Simulation summary

[r2SCAN+rVV10] a-Ta₀.₅₁Ti₀.₂₈Al₀.₁₆Nb₀.₀₅O₂.₂ (remark: a learned potential made the glass; this method failed its lab check; its conductivities tend to be low): Allen-Feldman thermal conductivity at 300 K = 0.788 W/m-K, thermal diffusivity α at 300 K = 0.340 mm²/s
[r2SCAN+rVV10] a-Ge₂₆Si₇Te₆₇ (remark: a learned potential made the glass; this method failed its lab check; its conductivities tend to be low): Allen-Feldman thermal conductivity at 300 K = 0.129 W/m-K, thermal diffusivity α at 300 K = 0.111 mm²/s